Computed values

* RhCo in #166: PBE (remark: another spin order may be lower) magnetic moment 2.33 μB/formula unit